At the Stillinger-Weber (force field) level, zinc-blende CdTe (F-43m) (-1.5% biaxial strain in the (110) plane, other dimensions held) shows a strain energy per atom of 3.307 meV per atom and a half-trace of the in-plane stress tensor (compression negative) of -1.053 GPa. At the CHGNet 0.3.0 (machine-learned potential) level, hexagonal ZnS (ε_biax = -3% in the (0001) plane, all other strains zero) shows a strain energy per atom of 21.17 meV per atom and a half-trace of the in-plane stress tensor (compression negative) of -5.988 GPa. At the MEAM (force field) level, CsCl-type YMg (+1.6% uniaxial strain parallel to [110]) shows a strain energy per atom of 1.256 meV per atom and a uniaxial normal stress (compression negative) of 0.946 GPa. At the PET-OMat-S (machine-learned potential) level, zinc selenide (ZnSe) (-2% uniaxial strain parallel to [001]) shows a strain energy per atom of 1.348 meV per atom and a uniaxial normal stress (compression negative) of -0.896 GPa. At the PET-MAD-S 1.6 (machine-learned potential) level, aluminum nitride (AlN) (ε_biax = +1% in the (0001) plane) shows a strain energy per atom of 2.804 meV per atom and a half-trace of the in-plane stress tensor (compression negative) of 4.235 GPa. At the r2SCAN+rVV10 level, B2NP (Amm2) (-4.5% uniaxial strain parallel to [100]) shows a strain energy per atom of 34.14 meV per atom and a uniaxial normal stress (compression negative) of -22.89 GPa. According to PET-OMAD-S (machine-learned potential), Zn2SSe (P-4m2) (ε_biax = +1.5% in the (001) plane) has a strain energy per atom of 2.429 meV per atom and a half-trace of the in-plane stress tensor (compression negative) of 1.243 GPa. At the PET-OMat-S (machine-learned potential) level, hexagonal LaCl3 (P63/m) (ε_biax = -4.5% in the (0001) plane) shows a strain energy per atom of 15.39 meV per atom and a half-trace of the in-plane stress tensor (compression negative) of -2.065 GPa. At the optB88-vdW level, cooperite (PtS) (+1% [001] uniaxial strain, lateral dimensions fixed) shows a strain energy per atom of 1.597 meV per atom and a uniaxial normal stress (compression negative) of 2.830 GPa. According to MACE-MPA-0 (machine-learned potential), CdLiPO4 (I-4) (ε_biax = -1.6% in the (110) plane) has a strain energy per atom of 1.777 meV per atom and a half-trace of the in-plane stress tensor (compression negative) of -1.298 GPa. According to r²SCAN, rock-salt SrS (Fm-3m) (+4.5% biaxial strain in the (111) plane) has a strain energy per atom of 30.92 meV per atom and a half-trace of the in-plane stress tensor (compression negative) of 3.810 GPa. According to MACE-MPA-0 (machine-learned potential), neodymium copper oxide (Nd2CuO4) (I4/mmm) (-0.75% uniaxial strain parallel to [001]) has a strain energy per atom of 0.472 meV per atom and a uniaxial normal stress (compression negative) of -1.442 GPa. At the PET-OMat-S (machine-learned potential) level, gallium aluminum phosphide (Ga4AlP5) (R3m) (ε_biax = -1.5% in the (0001) plane) shows a strain energy per atom of 5.349 meV per atom and a half-trace of the in-plane stress tensor (compression negative) of -2.805 GPa. At the Stillinger-Weber (force field) level, a 2D sheet of Mo2SeS3 (+1.6% in-plane biaxial strain) shows a strain energy per atom of 5.696 meV per atom and an average in-plane stress σ_2D (+ tensile, − compressive) of 1.904 N/m. At the GGA-PBEsol level, alpha-Ga (+0.5% uniaxial strain parallel to [100]) (remark: doubtful: the k-mesh, or the interpolation on it, may be too coarse) shows a strain energy per atom of 0.027 meV per atom and a uniaxial normal stress (compression negative) of 0.263 GPa. According to LAK, HfSiC2 (P-4m2) (+1.5% biaxial strain in the (001) plane) has a strain energy per atom of 5.017 meV per atom and a half-trace of the in-plane stress tensor (compression negative) of 4.080 GPa. According to GGA-PBEsol, rock-salt PbTe (Fm-3m) (ε_biax = +0.5% in the (001) plane) has a strain energy per atom of 0.648 meV per atom and a half-trace of the in-plane stress tensor (compression negative) of 0.628 GPa. At the vdW-DF-C09 level, magnesium cadmium zinc oxide (Mg6CdZnO8) (P2/m) (ε_biax = +1.5% in the (010) plane) shows a strain energy per atom of 4.741 meV per atom and a half-trace of the in-plane stress tensor (compression negative) of 4.899 GPa. At the GGA-PBEsol level, Sr3Ge2As4 (P21/c) (-1% biaxial strain in the (001) plane) shows a strain energy per atom of 1.342 meV per atom and a half-trace of the in-plane stress tensor (compression negative) of -0.777 GPa. At the GGA-PBEsol level, the Ga-Al compound GaAl (R-3m) (ε_biax = -2% in the (0001) plane) (remark: doubtful: the k-mesh, or the interpolation on it, may be too coarse) shows a strain energy per atom of -0.768 meV per atom and a half-trace of the in-plane stress tensor (compression negative) of 0.806 GPa. According to PBEsol+SOC, rock-salt PbSe (Fm-3m) (ε_biax = -2.4% in the (001) plane, all other strains zero) has a strain energy per atom of 17.08 meV per atom and a half-trace of the in-plane stress tensor (compression negative) of -4.302 GPa. According to MS2, wurtzite CdS (P63mc) (+1.5% biaxial strain in the (0001) plane, other dimensions held) has a strain energy per atom of 4.545 meV per atom and a half-trace of the in-plane stress tensor (compression negative) of 1.893 GPa. At the GGA-PBEsol level, half-Heusler NiYSb (ε_biax = +3.6% in the (001) plane) shows a strain energy per atom of 34.68 meV per atom and a half-trace of the in-plane stress tensor (compression negative) of 7.073 GPa. According to PBE+D3, gallium antimonide (GaSb) (ε_biax = -2.4% in the (001) plane) has a strain energy per atom of 9.194 meV per atom and a half-trace of the in-plane stress tensor (compression negative) of -2.100 GPa. At the GFN1-xTB (tight binding) level, titanium nitride (TiN) (ε_biax = -0.5% in the (110) plane) shows a strain energy per atom of 0.383 meV per atom and a half-trace of the in-plane stress tensor (compression negative) of -1.915 GPa. According to PET-OMat-S (machine-learned potential), T2-Al2MgC2 (+2% uniaxial strain parallel to [11-20]) has a strain energy per atom of 2.969 meV per atom and a uniaxial normal stress (compression negative) of 4.256 GPa. At the GFN1-xTB (tight binding) level, Ge3Si (P-4m2) (+1.5% uniaxial strain parallel to [001]) shows a strain energy per atom of 1.202 meV per atom and a uniaxial normal stress (compression negative) of 1.095 GPa. According to PET-MAD-S 1.6 (machine-learned potential), B3N2As (I-4m2) (ε_biax = +0.8% in the (001) plane) has a strain energy per atom of 1.255 meV per atom and a half-trace of the in-plane stress tensor (compression negative) of 3.130 GPa. At the PET-OMat-S (machine-learned potential) level, aluminum antimonide (AlSb) (ε_biax = +1% in the (001) plane) shows a strain energy per atom of 1.294 meV per atom and a half-trace of the in-plane stress tensor (compression negative) of 0.711 GPa. According to PET-OMAD-S (machine-learned potential), the Ag-Cu-Sn compound AgCuSn (I4/mmm) (+2.4% uniaxial strain parallel to [110]) has a strain energy per atom of 2.167 meV per atom and a uniaxial normal stress (compression negative) of 1.531 GPa. At the rigid-ion Morse (force field) level, magnesium zinc oxide (MgZn2O3) (I-4m2) (ε_biax = +1% in the (100) plane) shows a strain energy per atom of 1.570 meV per atom and a half-trace of the in-plane stress tensor (compression negative) of 2.146 GPa. According to HSE, potassium rubidium nickel oxide (KRb3Ni2O4) (Amm2) (ε_biax = +2.4% in the (001) plane) (remark: doubtful: it includes the strain energy of another functional's geometry) has a strain energy per atom of 6.312 meV per atom.